Computed values

formula & symmetry & theory & remark & result \\
\hline
rhombohedral manganese iron oxide MnFeO$_3$ & R3 & DFT (r2SCAN) & - & conventional cell volume (hexagonal axes) 594.6 Å³; number of formula units Z 12; volume per atom 9.910 Å³ \\
monoclinic ordered Ba$_{0.25}$Ca$_{0.75}$GeO$_3$ & Pm & PET-OMat-S (machine-learned potential) & doubtful & conventional cell volume 226.2 Å³; number of atoms in the cell 20; volume per atom 11.31 Å³ \\
cubic barium cadmium tantalum oxide Ba$_2$CdTaO$_6$ & Fm$\bar{3}$m & DFT (r2SCAN) & - & conventional cell volume 589.6 Å³; number of atoms in the cell 40 \\
orthorhombic neodymium technetium nitride Nd$_2$TcN$_3$ & Immm & r2SCAN+rVV10 & - & conventional cell volume 175.2 Å³; number of atoms in the cell 12 \\
cubic Ta-Mo-Re compound TaMoRe$_2$ & Fm$\bar{3}$m & DFT (r2SCAN) & - & conventional cell volume 251.0 Å³; number of atoms in the cell 16 \\
ScCl2 & Fm-3m & DFT (PBEsol) & - & conventional cell volume (12 atoms) 246.1 Å³ \\
trigonal In$_2$SeS & P$\bar{3}$m1 & rev-vdW-DF2 & - & conventional cell volume 226.9 Å³; number of formula units Z 2; volume per atom 28.37 Å³ \\
CuGeAsTe & R3m & DFT (r2SCAN) & - & conventional cell volume (hexagonal axes, Z = 3) 294.6 Å³; volume per atom 24.55 Å³ \\
orthorhombic zinc aluminum oxide Zn$_2$Al$_2$O$_5$ & Pmc2$_1$ & DFT (r2SCAN) & - & conventional cell volume (72 atoms) 707.8 Å³ \\
hexagonal Zr-Be-Zn compound ZrBeZn & P6$_3$/mmc & DFT (r2SCAN) & - & conventional cell volume 91.98 Å³; number of atoms in the cell 6 \\
Sr2TiVO6 & P4/mmm & PET-OMat-S (machine-learned potential) & - & conventional cell volume 121.0 Å³; number of atoms in the cell 10 \\
xenotime yttrium(III) phosphate & - & HSE06+D3 & - & conventional cell volume 280.8 Å³; number of atoms in the cell 24 \\
trigonal Rh-Pt compound RhPt$_2$ & P$\bar{3}$m1 & PET-OMAD-S (machine-learned potential) & - & conventional cell volume 43.48 Å³; number of formula units Z 1; volume per atom 14.49 Å³ \\
hexagonal SiGeO$_4$ & P6$_3$mc & SevenNet-0 (machine-learned potential) & - & conventional cell volume 229.6 Å³; number of formula units Z 2 \\
hexagonal Zr$_3$PtNiCuAl$_3$ & P$\bar{6}$ & EAM (force field) & - & conventional cell volume (Z = 1) 155.2 Å³ \\
rhombohedral cobalt telluride Co$_5$Te$_6$ & R$\bar{3}$ & hybrid DFT (HSE06) & doubtful: a missing or small moment may come from starting with too little spin, or none & conventional cell volume (hexagonal axes, Z = 3) 615.5 Å³ \\